Calculated properties

trigonal BaV2SbO8 (P-3, No. 147) / r²SCAN+U / E_hull 97 meV/atom / density of states at the Fermi level 0.20 per eV per atom / bare Sommerfeld coefficient 5.6 mJ/(mol K²) / mass per unit volume 4.39 g/cc / ΔH_f (incl. SOC) -2.361 eV per atom
tetragonal Sc2Mg2Hf (I4/mmm, No. 139) / DFT (r2SCAN) / E_hull 0.0 meV/atom / cohesive energy 3.60 eV per atom / density of states at the Fermi level 0.73 per eV per atom / bare Sommerfeld coefficient 8.60 mJ/(mol K²) / mass per unit volume 4.55 g/cc / ΔH_f (incl. SOC) -0.036 eV per atom
Y4P2Te (R-3m) / r²SCAN+rVV10 / E_hull 62 meV/atom / cohesive energy 5.40 eV per atom / density of states at the Fermi level 0.41 per eV per atom / bare Sommerfeld coefficient 6.79 mJ/(mol K²) / mass per unit volume 4.86 g/cc / ΔH_f (incl. SOC) -1.543 eV per atom
tetragonal MnRu3Si2 (P4/mmm, No. 123) / DFT (r2SCAN) / E_hull 61 meV/atom / cohesive energy 5.79 eV per atom / density of states at the Fermi level 0.43 per eV per atom / bare Sommerfeld coefficient 6.06 mJ/(mol K²) / mass per unit volume 9.01 g/cc
tetragonal Mg2TiRh4Ge (P4/mmm, No. 123) / DFT (r2SCAN) / E_hull 1 meV/atom / cohesive energy 4.97 eV per atom / density of states at the Fermi level 0.26 per eV per atom / bare Sommerfeld coefficient 4.80 mJ/(mol K²) / mass per unit volume 8.51 g/cc
tetragonal TiFePd6 (P4/mmm, No. 123) / DFT (r2SCAN) / E_hull 1 meV/atom / cohesive energy 4.66 eV per atom / density of states at the Fermi level 0.37 per eV per atom / bare Sommerfeld coefficient 7.04 mJ/(mol K²) / mass per unit volume 10.56 g/cc
hexagonal Ti4CuGaC2 (P-6m2, No. 187) / DFT (r2SCAN) / E_hull 87 meV/atom / cohesive energy 5.74 eV per atom / density of states at the Fermi level 0.52 per eV per atom / bare Sommerfeld coefficient 9.76 mJ/(mol K²) / mass per unit volume 5.46 g/cc
tetragonal TiMnAl6 (P4/mmm, No. 123) / DFT (r2SCAN) / E_hull 0.0 meV/atom / cohesive energy 4.03 eV per atom / density of states at the Fermi level 0.27 per eV per atom / bare Sommerfeld coefficient 5.12 mJ/(mol K²) / mass per unit volume 3.70 g/cc
hexagonal Sc2AuC (P63/mmc, No. 194) / DFT (r2SCAN) / E_hull 31 meV/atom / cohesive energy 5.48 eV per atom / density of states at the Fermi level 0.50 per eV per atom / bare Sommerfeld coefficient 4.68 mJ/(mol K²) / mass per unit volume 7.41 g/cc / ΔH_f (incl. SOC) -0.708 eV per atom
tetragonal ScMg2In5 (I4/mmm, No. 139) / DFT (r2SCAN) / E_hull 68 meV/atom / cohesive energy 2.63 eV per atom / density of states at the Fermi level 0.44 per eV per atom / bare Sommerfeld coefficient 8.24 mJ/(mol K²) / mass per unit volume 5.95 g/cc
orthorhombic SrCo2Si2 (Cmcm, No. 63) / DFT (r2SCAN) / E_hull 75 meV/atom / cohesive energy 4.50 eV per atom / density of states at the Fermi level 0.09 per eV per atom / bare Sommerfeld coefficient 1.00 mJ/(mol K²) / mass per unit volume 4.74 g/cc
monoclinic MnIn2Cr2S6 (C2/m, No. 12) / DFT (r2SCAN) / E_hull 120 meV/atom / cohesive energy 3.82 eV per atom / density of states at the Fermi level 0.11 per eV per atom / bare Sommerfeld coefficient 2.8 mJ/(mol K²) / mass per unit volume 4.50 g/cc
hexagonal LaMg4Cu (P-62m, No. 189) / DFT (r2SCAN) / E_hull 11 meV/atom / cohesive energy 2.57 eV per atom / density of states at the Fermi level 0.64 per eV per atom / bare Sommerfeld coefficient 9.00 mJ/(mol K²) / mass per unit volume 3.57 g/cc
monoclinic TiV5C3 (C2/m, No. 12) / DFT (r2SCAN) / E_hull 66 meV/atom / cohesive energy 6.20 eV per atom / density of states at the Fermi level 0.56 per eV per atom / bare Sommerfeld coefficient 11.97 mJ/(mol K²) / mass per unit volume 5.51 g/cc
orthorhombic Sc3AsP2 (Pnma, No. 62) / DFT (r2SCAN) / E_hull 7 meV/atom / cohesive energy 5.27 eV per atom / density of states at the Fermi level 0.11 per eV per atom / bare Sommerfeld coefficient 1.62 mJ/(mol K²) / mass per unit volume 3.88 g/cc
Hf2Rh5Au (Pbam) / DFT (r2SCAN) / E_hull 0.0 meV/atom / cohesive energy 6.19 eV per atom / density of states at the Fermi level 0.69 per eV per atom / bare Sommerfeld coefficient 13.04 mJ/(mol K²) / mass per unit volume 14.41 g/cc / ΔH_f (incl. SOC) -0.781 eV per atom
tetragonal Sc3TiCu2 (P4mm, No. 99) / DFT (r2SCAN) / E_hull 104 meV/atom / cohesive energy 4.18 eV per atom / density of states at the Fermi level 0.75 per eV per atom / bare Sommerfeld coefficient 10.68 mJ/(mol K²) / mass per unit volume 4.59 g/cc
Sr4BiSbN (Cmcm) / r²SCAN+rVV10 / E_hull 61 meV/atom / cohesive energy 3.64 eV per atom / density of states at the Fermi level 0.52 per eV per atom / bare Sommerfeld coefficient 8.61 mJ/(mol K²) / mass per unit volume 5.25 g/cc / ΔH_f (incl. SOC) -1.086 eV per atom
tetragonal Nb4MnRu3 (P4/mmm, No. 123) / DFT (r2SCAN) / E_hull 105 meV/atom / cohesive energy 6.16 eV per atom / density of states at the Fermi level 0.72 per eV per atom / bare Sommerfeld coefficient 13.60 mJ/(mol K²) / mass per unit volume 9.83 g/cc
tetragonal In2GaBi (P4/mmm, No. 123) / r²SCAN+rVV10 / E_hull 132 meV/atom / cohesive energy 2.61 eV per atom / density of states at the Fermi level 0.48 per eV per atom / bare Sommerfeld coefficient 4.52 mJ/(mol K²) / mass per unit volume 8.20 g/cc / ΔH_f (incl. SOC) 0.112 eV per atom
orthorhombic La3Pt4Sn4 (Immm, No. 71) / DFT (r2SCAN) / E_hull 89 meV/atom / cohesive energy 5.32 eV per atom / density of states at the Fermi level 0.56 per eV per atom / bare Sommerfeld coefficient 14.4 mJ/(mol K²) / mass per unit volume 10.23 g/cc / ΔH_f (incl. SOC) -0.971 eV per atom
Ba3Pt4Al4 (Cmcm) / DFT (r2SCAN) / E_hull 16 meV/atom / cohesive energy 4.88 eV per atom / density of states at the Fermi level 0.49 per eV per atom / bare Sommerfeld coefficient 12.5 mJ/(mol K²) / mass per unit volume 8.21 g/cc / ΔH_f (incl. SOC) -0.929 eV per atom
hexagonal YAuSi (P-6m2, No. 187) / DFT (r2SCAN) / E_hull 8 meV/atom / cohesive energy 4.98 eV per atom / density of states at the Fermi level 0.49 per eV per atom / bare Sommerfeld coefficient 3.42 mJ/(mol K²) / mass per unit volume 8.36 g/cc / ΔH_f (incl. SOC) -0.947 eV per atom
tetragonal La2CoCu3Ge4 (P-4m2, No. 115) / DFT (r2SCAN) / E_hull 42 meV/atom / cohesive energy 4.52 eV per atom / density of states at the Fermi level 0.39 per eV per atom / bare Sommerfeld coefficient 9.3 mJ/(mol K²) / mass per unit volume 7.54 g/cc